First-principles data

Task: estimate the r2SCAN+U result for Tl2MoF6 [P-3m1].
Answer: m$_{e}$* 10.00 m_0

Task: estimate the r2SCAN+D4 result for KNaTe [P$\bar{6}$2m].
Answer: m$_{e}$* 0.24 m_0